Calculated properties

formula & space group & functional & remark & net moment [μB/formula unit] \\
\hline
tetragonal Y$_{10}$CsO$_{10}$ & I4/mmm, no. 139 & r²SCAN+rVV10 & the magnetic order is undecided & 0.68 \\
cubic PdH & Fm$\bar{3}$m, no. 225 & r2SCAN & - & 0.00 \\